First-principles data

r2SCAN run on Ga2CuZr (P4/mmm) finished: bulk modulus B = 122 GPa
derived from diffusion Monte Carlo on cohesion (with LDA's fixed nodes) and from the RPA on formation and cohesion (on r2SCAN's orbitals) run on Mg2AsN3 (Cmc2_1) finished: cohesive energy missed by the RPA = 0.15 eV atom⁻¹
r2SCAN+rVV10 run on MnOF (Pmmn) (remark: the magnetic order is undecided) finished: maximum atomic magnetic moment μ_max = 3.38 μ_B, magnetic polarization J = 0.00 T, energy gain of the FM state over the most stable alternative spin configuration = -1 meV per magnetic atom
r2SCAN run on La2Ir4Ga3Sb (P-4m2) finished: Ga 4s orbital occupancy per atom = 1.2, Ga 4s-band center vs. E_F (occupied states) = -7.01 eV, Ga 4p orbital occupancy per atom = 2.1, Ga 4p-band center vs. E_F (occupied states) = -3.32 eV, Sb 5s orbital occupancy per atom = 1.4, Sb 5s-band center vs. E_F (occupied states) = -10.37 eV
r2SCAN run on Ca3AuAl3Si2 (P-62m) finished: mean atomic volume = 20.3 A^3/atom
MS2 run on SnSr3S (Pm-3m) finished: ΔE_f = -1.16 eV atom⁻¹
optB88-vdW run on Zn2Ag2MgSr (P-3m1) finished: mean atomic volume = 21.8 A^3/atom
r2SCAN run on VAl2Cd4Li5S12 (C2) finished: net spin moment = 0.00 μB per atom